Q: What does VASP (PBEsol, Makov-Payne) give for the O dopant in Al10Ga36In2N48 under an applied strain of +1.5%?
A: The ε(+/−) depth is -0.918 eV and the optical ionization energy is 0.160 eV.